Compound  Symmetry  System  Functional  Remark  Result  experimental value
FrF3 (francium fluoride)  P2_12_12_1, orthorhombic  -  HSE06  -  theoretical direct band gap 4.21 eV; theoretical Eg (with SOC) 3.97 eV; theoretical direct band gap with SOC 3.99 eV  -
tetrapotassium cadmium hexachloride (K4CdCl6)  R-3c, rhombohedral  -  HSE06  -  theoretical direct band gap 5.66 eV; theoretical Eg (with SOC) 5.52 eV  -
Li2Ba2UO6 (lithium barium uranium oxide)  R-3m, rhombohedral  -  HSE06  -  theoretical direct band gap 4.20 eV; theoretical Eg (with SOC) 3.82 eV; theoretical direct band gap with SOC 3.82 eV  -
DySb3S6  P21/m  -  HSE06  4f levels left out  theoretical direct band gap 1.55 eV; theoretical Eg (with SOC) 1.46 eV  -
Ca-La-Bi compound Ca3LaBi3  P2_13, cubic  -  r2SCAN+rVV10  -  theoretical direct band gap 0.95 eV; theoretical Eg (with SOC) 0.46 eV  -
CaSn2F6 (calcium tin fluoride)  C2/c, monoclinic  -  HSE06  -  theoretical direct band gap 4.56 eV; theoretical Eg (with SOC) 4.48 eV; theoretical direct band gap with SOC 4.55 eV  -
CsTbCdSe3 (cesium terbium cadmium selenide)  Cmcm, orthorhombic  at the r2SCAN+rVV10 geometry  LC-ωPBE  4f levels left out  theoretical direct band gap 7.73 eV  band gap 2.6 eV (single crystal, (001) face)
C4H14F6N2O6P2U2  P2_1/c, monoclinic  -  HSE06  -  theoretical direct band gap 3.37 eV  -
BrCa3Cl5  Cmmm, orthorhombic  -  HSE06  -  theoretical direct band gap 6.45 eV; theoretical Eg (with SOC) 6.42 eV  -
Cs2MnH6 (cesium manganese hydride)  P6_3mc, hexagonal  -  HSE06  -  theoretical direct band gap 4.41 eV  -
CuCo4GaS8 (copper cobalt gallium sulfide)  F-43m, cubic  -  HSE06  -  theoretical direct band gap 2.33 eV; theoretical Eg (with SOC) 1.57 eV  -
RbAg2SbS4  P3221  -  AM05  -  theoretical direct band gap 0.67 eV  -
Ba2SrReO6 (barium strontium rhenium oxide)  R-3, rhombohedral  -  HSE06  -  theoretical direct band gap 1.41 eV  -
BK3P2  C2/c, monoclinic  -  r2SCAN+rVV10  -  theoretical direct band gap 2.14 eV  -
Cu2GaAlS4  I-4  -  HSE06  -  theoretical direct band gap 2.61 eV; theoretical Eg (with SOC) 2.60 eV; volumetric mass density 3.88 g/cc; signed distance to the hull of all other phases (positive above) 1 meV per atom  -
Cs3Ca2PuO6  C2/m  -  HSE06  -  theoretical direct band gap 2.97 eV  -
C15H18O5S2  Cc, monoclinic  -  HSE06  -  theoretical direct band gap 4.88 eV; theoretical Eg (with SOC) 4.88 eV  -
GeSeS  Pnna  -  HSE06  -  theoretical direct band gap 1.63 eV  -
ThS2  P4/nmm  -  vdW-DF3-opt2  -  theoretical direct band gap 0.52 eV  -
AsBr8Tl5  F-43m, cubic  -  HSE06  -  theoretical direct band gap 2.69 eV; theoretical Eg (with SOC) 2.46 eV; theoretical direct band gap with SOC 2.59 eV  -
AgIn3Sb2Se2  P-4m2, tetragonal  -  HSE06  -  theoretical direct band gap 0.21 eV; theoretical Eg (with SOC) 0.00 eV  -
GdKPo2  R-3m, rhombohedral  -  r2SCAN+rVV10  -  theoretical direct band gap 1.38 eV; theoretical Eg (with SOC) 0.69 eV  -
SrSnAs2  I-42d  -  HSE06+D3  -  theoretical direct band gap 0.86 eV; theoretical Eg (with SOC) 0.85 eV; volumetric mass density 5.26 g/cc; signed distance to the hull of all other phases (positive above) 125 meV per atom  -
MnHfW3O12 (manganese hafnium tungsten oxide)  R-3, rhombohedral  -  HSE06  -  theoretical direct band gap 4.15 eV; volumetric mass density 4.85 g/cc; signed distance to the hull of all other phases (positive above) -7 meV per atom  -